DFT results

- ThSi2-type YSi₂: HISS DOS within ~0.2 eV of EF 0.261 states/eV per atom
- Y3Mg2Ag (P4/mmm): DFT (r2SCAN) hyperbolic window width 0.00 eV, average interband dielectric loss factor ε″ over the 800–2500 nm band 26